## orthorhombic YAgF4 (space group Cmmm)
DFT-r2SCAN results
hull distance: 161 meV/atom
E_coh: 4.98 eV atom⁻¹
crystal density: 4.39 g/cm3

## indium arsenide, phosphorus atom occupying an arsenic lattice site, in the growth that favours it most
r2SCAN+rVV10 with HSE06 band edges results
defect formation energy at the valence band maximum (q = 0): 0.04 eV